DFT-LDA run on V2Os (space group P-3m1) finished: formation energy per atom = -0.36 eV per atom
r²SCAN+D4 run on GeNbOI4F (space group C2) finished: net spin moment = 0.00 μB per atom
HSE06 hybrid DFT run on Rb2KU2O7 (space group Cmcm) finished: largest magnitude of the magnetisation integrated over one U-centred atomic sphere = 0.82 Bohr magnetons
r2SCAN meta-GGA run on CaB2Se4 (space group Cccm) (remark: without LO-TO splitting) finished: top zone-centre optical mode = 723 cm⁻¹